Simulation summary

orthorhombic Ag$_{5}$Ba$_{2}$In$_{5}$ (space group Pmmm) was studied in r²SCAN, where its hull distance equals 89 meV per atom, its cohesive energy of the solid equals 2.81 eV atom⁻¹, its total density of states (TDOS) at E$_{F}$ equals 0.46 per eV per atom, its γ$_{bare}$ equals 13.1 mJ/(mol K²) and its crystal density equals 7.54 g/cm³. MoZn4In7Sn4Sb15I (space group P1) was studied in a learned potential, harmonic, at constant volume, without any electrons' part, on a structure that the potential relaxed and DFT didn't, where its harmonic heat capacity at 298 K by a learned potential equals 771 J/(mol K). rhombohedral Au$_{6}$Ga$_{3}$Sr$_{2}$ (space group R-3c) was studied in r²SCAN, where its hull distance equals 0.0 meV per atom, its cohesive energy of the solid equals 3.57 eV atom⁻¹, its total density of states (TDOS) at E$_{F}$ equals 0.28 per eV per atom, its γ$_{bare}$ equals 7.3 mJ/(mol K²), its crystal density equals 11.42 g/cm³ and its ΔE$_{f}$ with SOC equals -0.613 eV atom⁻¹. tetragonal Ca$_{2}$InIr$_{5}$Si$_{2}$ (space group P4/mbm) was studied in r²SCAN, where its hull distance equals 86 meV per atom, its cohesive energy of the solid equals 5.82 eV atom⁻¹, its total density of states (TDOS) at E$_{F}$ equals 0.29 per eV per atom, its γ$_{bare}$ equals 6.9 mJ/(mol K²), its crystal density equals 12.11 g/cm³ and its ΔE$_{f}$ with SOC equals -0.641 eV atom⁻¹. Within r2SCAN+rVV10, cubic AuBi (space group Fm-3m) is found to have a hull distance of 34 meV per atom, a cohesive energy of the solid of 3.15 eV atom⁻¹, a total density of states (TDOS) at E$_{F}$ of 0.46 per eV per atom, a γ$_{bare}$ of 2.20 mJ/(mol K²), a crystal density of 13.48 g/cm³ and a ΔE$_{f}$ with SOC of 0.085 eV atom⁻¹. Within r²SCAN, rhombohedral Co$_{3}$GeMg$_{2}$ (space group R-3m) is found to have a hull distance of 53 meV per atom, a cohesive energy of the solid of 3.70 eV atom⁻¹, a total density of states (TDOS) at E$_{F}$ of 0.52 per eV per atom, a γ$_{bare}$ of 7.32 mJ/(mol K²) and a crystal density of 5.97 g/cm³. Mo6NiGa (space group Pm-3) was studied in PBEsol+DMFT, where its Sommerfeld coefficient γ equals 17.544 mJ/(mol K²). cubic AuNiTe (space group F-43m) (in the NiCuTe lattice) was studied in PBEsol+DMFT, where its Sommerfeld coefficient γ equals 3.273 mJ/(mol K²). Within r²SCAN, tetragonal Ca$_{2}$Ga$_{3}$Pt$_{4}$Zn (space group P-4m2) is found to have a hull distance of 0.0 meV per atom, a cohesive energy of the solid of 4.61 eV atom⁻¹, a total density of states (TDOS) at E$_{F}$ of 0.35 per eV per atom, a γ$_{bare}$ of 8.3 mJ/(mol K²), a crystal density of 10.21 g/cm³ and a ΔE$_{f}$ with SOC of -0.902 eV atom⁻¹. Ca2PCl (space group R-3m) was studied in PBEsol, where its isobaric heat capacity at 300 K equals 96.52 J/(mol K), its S at 298.15 K equals 129.52 J/(mol K) and its n$_{∞}$ (orientational average) equals 2.397. tetragonal BiOSbSr$_{4}$ (space group I4mm) was studied in r2SCAN+rVV10, where its vibrational entropy at 50 K equals 46.9 J/(mol K), its vibrational entropy at 100 K equals 122.5 J/(mol K), its vibrational entropy at 200 K equals 224.7 J/(mol K), its vibrational entropy at 298 K equals 289.8 J/(mol K), its vibrational entropy at 600 K equals 409.5 J/(mol K) and its vibrational entropy at 1000 K equals 497.7 J/(mol K). When RhTe2 (P-3m1) is measured, the density is 8.26 g/cm³ (X-ray density). Within r2SCAN+rVV10, 1T-RhTe2 (space group P-3m1) is found to have a hull distance of 38 meV per atom, a cohesive energy of the solid of 4.05 eV atom⁻¹, a total density of states (TDOS) at E$_{F}$ of 0.53 per eV per atom, a γ$_{bare}$ of 3.75 mJ/(mol K²), a crystal density of 8.26 g/cm³ and a ΔE$_{f}$ with SOC of -0.440 eV atom⁻¹. orthorhombic AuTa$_{3}$ (space group Cmmm) was studied in r²SCAN, where its lowest optical phonon frequency at Γ (imaginary shown as negative) equals 43.47 1/cm, its directionally averaged linear coefficient of thermal expansion (CTE) at 300 K equals 7.840 ppm/°C, its overall Grueneisen parameter (T = 300 K) equals 2.070, its isobaric heat capacity at 300 K equals 100.32 J/(mol K) and its S at 298.15 K equals 162.48 J/(mol K). CaFe2O4-type BaDy$_{2}$S$_{4}$ was studied in r2SCAN+rVV10, where its vibrational entropy at 50 K equals 26.6 J/(mol K), its vibrational entropy at 100 K equals 81.2 J/(mol K), its vibrational entropy at 200 K equals 172.2 J/(mol K), its vibrational entropy at 298 K equals 235.2 J/(mol K), its vibrational entropy at 600 K equals 352.8 J/(mol K) and its vibrational entropy at 1000 K equals 441.0 J/(mol K). Within r²SCAN, tetragonal PtRhTaTi (space group I-4m2) is found to have a hull distance of 107 meV per atom, a cohesive energy of the solid of 6.61 eV atom⁻¹, a total density of states (TDOS) at E$_{F}$ of 0.62 per eV per atom, a γ$_{bare}$ of 5.84 mJ/(mol K²), a crystal density of 14.1 g/cm³ and a ΔE$_{f}$ with SOC of -0.674 eV atom⁻¹. Within r²SCAN, tetragonal Si$_{2}$Ta$_{2}$W (space group P4/mbm) is found to have a hull distance of 64 meV per atom, a cohesive energy of the solid of 7.10 eV atom⁻¹, a total density of states (TDOS) at E$_{F}$ of 0.47 per eV per atom, a γ$_{bare}$ of 5.60 mJ/(mol K²), a crystal density of 13.19 g/cm³ and a ΔE$_{f}$ with SOC of -0.448 eV atom⁻¹. rhombohedral Br$_{6}$CaRh (space group R-3) was studied in PBEsol+DMFT, where its Sommerfeld coefficient γ equals 23.352 mJ/(mol K²). Cs6K3GaSb4 (space group P63/mmc) was studied in r2SCAN+rVV10, where its Cv (T = 50 K) equals 239 J/(mol K), its Cv (T = 100 K) equals 311 J/(mol K), its Cv (T = 200 K) equals 339 J/(mol K), its Cv (T = 298 K) equals 344 J/(mol K), its Cv (T = 600 K) equals 349 J/(mol K) and its Cv (T = 1000 K) equals 349 J/(mol K). Within PBEsol+DMFT, rhombohedral S$_{8}$V$_{3}$Zr (space group R-3m) is found to have a Sommerfeld coefficient γ of 36.66 mJ/(mol K²). Within harmonic phonons (r2SCAN+U, with PBEsol+U's Born charges), orthorhombic Fe$_{2}$MoO$_{12}$W$_{2}$ (space group Pbcn) is found to have a high-to-low edge ratio of the lowest vibrational band gap in r2SCAN with a Hubbard U correction (1 if no gap exists) of 1.92, a zero-point vibrational energy (ZPVE) calculated with r2SCAN+U of 71.5 meV per atom, a vibrational entropy at 298 K (r2SCAN+U) of 376 J/(mol K) and a phonon heat capacity at 298 K in the harmonic approximation (r2SCAN+U) of 314 J/(mol K). La3FeC4 (space group C2/m) was studied in r²SCAN, where its hull distance equals 38 meV per atom, its cohesive energy of the solid equals 6.10 eV atom⁻¹, its total density of states (TDOS) at E$_{F}$ equals 0.36 per eV per atom, its γ$_{bare}$ equals 6.72 mJ/(mol K²) and its crystal density equals 6.25 g/cm³. Within r²SCAN, hexagonal B$_{3}$ReU (space group P6$_{3}$/mmc) is found to have a hull distance of 0.0 meV per atom, a cohesive energy of the solid of 6.89 eV atom⁻¹, a total density of states (TDOS) at E$_{F}$ of 0.47 per eV per atom, a γ$_{bare}$ of 5.50 mJ/(mol K²), a crystal density of 13.37 g/cm³ and a ΔE$_{f}$ with SOC of -0.618 eV atom⁻¹. Within r2SCAN+rVV10, AgPdTe4 (space group P2/m) is found to have a hull distance of 27 meV per atom, a cohesive energy of the solid of 3.11 eV atom⁻¹, a total density of states (TDOS) at E$_{F}$ of 0.47 per eV per atom, a γ$_{bare}$ of 6.60 mJ/(mol K²), a crystal density of 7.84 g/cm³ and a ΔE$_{f}$ with SOC of -0.165 eV atom⁻¹. tetragonal As$_{4}$BeSi$_{3}$Ta$_{4}$ (space group P-42m) was studied in r2SCAN, quasi-harmonic to first order, at constant pressure, with the electrons' part, if any, where its r2SCAN-calculated heat capacity Cp at 300 K equals 271 J/(mol K). Within PBEsol+DMFT, tetragonal Ga$_{3}$PdRh$_{2}$ (space group P4/mmm) is found to have a Sommerfeld coefficient γ of 5.430 mJ/(mol K²). Within PBEsol+DMFT, rhombohedral CuO$_{3}$Ru (space group R-3) (in the FeCuO$_{3}$ lattice) is found to have a Sommerfeld coefficient γ of 13.600 mJ/(mol K²). Within r²SCAN, tetragonal As$_{4}$SSc$_{5}$ (space group I4/m) is found to have a hull distance of 0.0 meV per atom, a cohesive energy of the solid of 5.18 eV atom⁻¹, a total density of states (TDOS) at E$_{F}$ of 0.21 per eV per atom, a γ$_{bare}$ of 4.8 mJ/(mol K²) and a crystal density of 4.63 g/cm³. Within r²SCAN, trigonal MoNb$_{3}$V$_{8}$ (space group P3m1) is found to have a hull distance of 19 meV per atom, a cohesive energy of the solid of 5.25 eV atom⁻¹, a total density of states (TDOS) at E$_{F}$ of 0.63 per eV per atom, a γ$_{bare}$ of 17.9 mJ/(mol K²) and a crystal density of 7.29 g/cm³. tetragonal BaBrH (space group P4/nmm) was studied in r2SCAN+rVV10, where its Cv (T = 50 K) equals 29.7 J/(mol K), its Cv (T = 100 K) equals 43.2 J/(mol K), its Cv (T = 200 K) equals 51.0 J/(mol K), its Cv (T = 298 K) equals 57.6 J/(mol K), its Cv (T = 600 K) equals 68.4 J/(mol K) and its Cv (T = 1000 K) equals 72.3 J/(mol K). Ba6BiTe2At3 (space group C2/m) was studied in r2SCAN+rVV10, where its hull distance equals 0.0 meV per atom, its total density of states (TDOS) at E$_{F}$ equals 0.43 per eV per atom, its γ$_{bare}$ equals 12.1 mJ/(mol K²), its crystal density equals 5.92 g/cm³ and its ΔE$_{f}$ with SOC equals -1.621 eV atom⁻¹. tetragonal BaF$_{3}$LaO (space group P4/nmm) was studied in r2SCAN, quasi-harmonic to first order, at constant pressure, with the electrons' part, if any, where its r2SCAN-calculated heat capacity Cp at 300 K equals 139.2 J/(mol K). Within PBEsol+DMFT, monoclinic Co$_{2}$Ni$_{2}$PdPt$_{5}$ (space group P2/m) (uniaxial strain ε = -2% along [100]) is found to have a Sommerfeld coefficient γ of 122.2 mJ/(mol K²).